First-principles data

r2SCAN+rVV10 run on Sr2IrZn (R3m) finished: computed electronic band gap of a single layer = 0.00 eV
HSE06 hybrid DFT run on VO(PO4) (vanadyl phosphate) (P4/n) finished: computed electronic band gap of a single layer = 4.03 eV